At the LDA+U level, rutile titanium dioxide shows a unit cell volume of 63.02 Å³, a number of atoms in the cell of 6 and a volume per atom of 10.50 Å³. According to r2SCAN+rVV10, GaPSeS3 in P21/c has a conventional cell volume (24 atoms) of 575.0 Å³ and a volume per atom of 23.96 Å³. According to r2SCAN, triclinic Mg₁₃Ga₂ in P-1, no. 2 has a cell volume V of 329.1 Å³ and a number of formula units Z of 1. According to r2SCAN, tetragonal CoNi₃ in P4/nmm, no. 129 has a volume of the unit cell of 84.53 Å³ and a number of atoms in the cell of 8.